Compound	Space group	Method	Cell volume V (Z = 2) [Å³]
In2AlAs3	I-4m2	LDA	308.5